DFT results

Calculations on Na4CoPoO6 (P2/c, No. 13) with r²SCAN+U yield a Co-site Vzz of 10.3 ×10²¹ V/m², a Co quadrupolar asymmetry parameter ηQ of 0.69, a magnitude of the Co quadrupole coupling constant of 105 MHz, a Co NQR frequency ν_NQR (highest line) of 21.4 MHz, a Po-site Vzz of -1.22 ×10²¹ V/m² and a Po quadrupolar asymmetry parameter ηQ of 0.69.

With r2SCAN, we obtain for NbVCoPt (Pmmm, No. 47) a Nb-site Vzz of 1.38 ×10²¹ V/m², a Nb quadrupolar asymmetry parameter ηQ of 0.67, a magnitude of the Nb quadrupole coupling constant of 10.7 MHz, a Nb NQR frequency ν_NQR (highest line) of 1.72 MHz, a V-site Vzz of -1.84 ×10²¹ V/m² and a V quadrupolar asymmetry parameter ηQ of 0.29.

Calculations on KCeCu2P2 (P-3m1) with r2SCAN yield a K-site Vzz of -2.55 ×10²¹ V/m², a K quadrupolar asymmetry parameter ηQ of 0.00, a magnitude of the K quadrupole coupling constant of 3.72 MHz, a K NQR frequency ν_NQR (highest line) of 1.86 MHz, a Cu-site Vzz of 10.4 ×10²¹ V/m² and a Cu quadrupolar asymmetry parameter ηQ of 0.00.

With r2SCAN, we obtain for ErAsTe (Pnma, No. 62) an As-site Vzz of -27.9 ×10²¹ V/m², an As quadrupolar asymmetry parameter ηQ of 0.34, a magnitude of the As quadrupole coupling constant of 210 MHz, an As NQR frequency ν_NQR (highest line) of 107 MHz, a Te-site Vzz of 5.89 ×10²¹ V/m² and a Te quadrupolar asymmetry parameter ηQ of 0.28.

With r2SCAN, we obtain for CuPtIrS4 (Imma, No. 74) a Cu-site Vzz of -0.23 ×10²¹ V/m², a magnitude of the Cu quadrupole coupling constant of 1.24 MHz and a Cu NQR frequency ν_NQR (highest line) of 0.664 MHz.

With r2SCAN, we obtain for Zr2AlSe (Cmcm, No. 63) an Al-site Vzz of 0.39 ×10²¹ V/m², an Al quadrupolar asymmetry parameter ηQ of 0.94, a magnitude of the Al quadrupole coupling constant of 1.40 MHz, an Al NQR frequency ν_NQR (highest line) of 0.373 MHz, a Se-site Vzz of 1.16 ×10²¹ V/m² and a Se quadrupolar asymmetry parameter ηQ of 0.20.

Calculations on BaCu2F6 (C2/m, No. 12) with r²SCAN+U yield a Ba-site Vzz of -7.92 ×10²¹ V/m², a Ba quadrupolar asymmetry parameter ηQ of 0.50, a magnitude of the Ba quadrupole coupling constant of 45.2 MHz, a Ba NQR frequency ν_NQR (highest line) of 23.5 MHz, a Cu-site Vzz of -24.4 ×10²¹ V/m² and a Cu quadrupolar asymmetry parameter ηQ of 0.01.

With r2SCAN, we obtain for ScNiZn2 (Cmcm, No. 63) a Sc-site Vzz of 2.71 ×10²¹ V/m², a Sc quadrupolar asymmetry parameter ηQ of 0.60, a magnitude of the Sc quadrupole coupling constant of 14.4 MHz, a Sc NQR frequency ν_NQR (highest line) of 2.97 MHz, a Ni-site Vzz of 5.31 ×10²¹ V/m² and a Ni quadrupolar asymmetry parameter ηQ of 0.15.

With r²SCAN+rVV10, we obtain for Tl2ScCl5 (Cmcm, No. 63) a Tl-site Vzz of -4.42 ×10²¹ V/m², a Tl quadrupolar asymmetry parameter ηQ of 0.27, a Sc-site Vzz of 3.92 ×10²¹ V/m², a Sc quadrupolar asymmetry parameter ηQ of 0.11, a magnitude of the Sc quadrupole coupling constant of 20.9 MHz and a Sc NQR frequency ν_NQR (highest line) of 4.47 MHz.

Calculations on La5Co2Te (I4/mcm, No. 140) with r2SCAN yield a Co-site Vzz of 1.97 ×10²¹ V/m², a Co quadrupolar asymmetry parameter ηQ of 0.25, a magnitude of the Co quadrupole coupling constant of 20.0 MHz, a Co NQR frequency ν_NQR (highest line) of 4.25 MHz, a Te-site Vzz of 3.55 ×10²¹ V/m² and a Te quadrupolar asymmetry parameter ηQ of 0.00.

With r2SCAN, we obtain for Sr2CaGa2 (P4/mbm, No. 127) a Ca-site Vzz of 2.10 ×10²¹ V/m², a Ca quadrupolar asymmetry parameter ηQ of 0.00, a magnitude of the Ca quadrupole coupling constant of 2.08 MHz, a Ca NQR frequency ν_NQR (highest line) of 0.445 MHz and a Ga-site Vzz of -6.02 ×10²¹ V/m².

With r²SCAN+rVV10, we obtain for C9H7NOS2 (P21/c) an O-site Vzz of -14.8 ×10²¹ V/m², an O quadrupolar asymmetry parameter ηQ of 0.04, a magnitude of the O quadrupole coupling constant of 9.16 MHz, an O NQR frequency ν_NQR (highest line) of 2.75 MHz, a N-site Vzz of -6.71 ×10²¹ V/m² and a N quadrupolar asymmetry parameter ηQ of 0.15.